Computed values

| crystal | symmetry | system | method | result | lab value |
|---|---|---|---|---|---|
| monoclinic CeBrCl2 | P21/m, No. 11 | - | r2SCAN+U | effective DOS N_v (T = 300 K) 2.1e+21 cm^-3; separation of the two highest valence bands in the VBM spin channel 0.00 eV; energy offset to the valence-band maximum of the other spin channel 0.91 eV | - |
| tetragonal InHg3S4 | I-42m, No. 121 | - | DFT-PBEsol | shear modulus 9 GPa; Young's modulus 26 GPa | - |
| monoclinic NbBa2Li3N4 | C2/c, No. 15 | positive charge carriers (holes) | r2SCAN+SOC | thermoelectric power (TEP) at 900 K with doping of 1e+18 per cubic centimetre 831 uV/K; thermoelectric power (TEP) at 900 K with doping of 1e+19 per cubic centimetre 633 uV/K; thermoelectric power (TEP) at 900 K with doping of 1e+20 per cubic centimetre 434 uV/K; thermoelectric power (TEP) at 900 K with doping of 1e+21 per cubic centimetre 236 uV/K | - |
| trigonal PuAgLiBr6 | P-31c, No. 163 | - | r2SCAN+rVV10 | electron effective mass in the ab plane 23 mₑ; electron m* (∥ c) 4.9 mₑ | - |
| orthorhombic BaS3 (barium trisulfide) | P21212, No. 18 | (010)-oriented surface, terminated by half a plane of S over S, from the bulk band edges | r2SCAN+rVV10 | surface electron affinity χ 4.57 eV | - |
| orthorhombic CuFe | Cmme, No. 67 | - | DFT (r2SCAN) | density of states at the Fermi energy 0.47 per eV per atom | - |
| α-quartz silicon dioxide | - | O-site N complexed with O-site N | PBE0 | trap level E_t − E_v (-/2-) 5.27 eV | - |
| cubic RhCoMnGe | F-43m, No. 216 | - | DFT (r2SCAN) | volume scaling exponent of the magnetic moment 0.38; bulk modulus of elasticity 197 GPa | - |
| cubic CrRb2CsH6 | Fm-3m, No. 225 | - | DFT (r2SCAN) | net spin moment 0.00 μB per atom | - |
| monoclinic SnCl2 (tin(II) chloride) | C2/m, No. 12 | +1.2% equibiaxial strain in (100) | r2SCAN+rVV10 | lattice parameter a 12.01 Å; b lattice parameter 4.217 Å; lattice constant c 9.633 Å; crystal density 3.872 g cm⁻³; mean nearest-neighbour (NN) spacing 2.737 Å; distance from chlorine to the closest atom in its first coordination shell 2.627 Å | unstrained SnCl2 (Pnma): density = 3.9 g/cm³ (298 K) |
| tetragonal Ir3Ti2Mg | P4/mmm, No. 123 | - | DFT (r2SCAN) | average imaginary part of the interband relative permittivity (800–2500 nm) 26 | - |
| cubic Au (gold) | Fm-3m, No. 225 | under uniaxial strain of +3% in the [001] direction | DFT (r2SCAN) | D(E) averaged from about 0.2 eV below to about 0.2 eV above E_F 0.271 states/eV per atom; avg. Fermi velocity v_F 14.27 10⁵ m/s; free-carrier plasma energy averaged over all directions 9.130 eV; ab-plane unscreened plasma frequency 9.128 eV; ħω_p,c 9.134 eV; orientation-averaged ρλ product 8.534 10⁻¹⁶ Ω m² | unstrained Au (Fm-3m): plasma energy = 8.6 eV (Drude fit to optical data), plasma energy = 9.01 eV (unscreened Drude value) |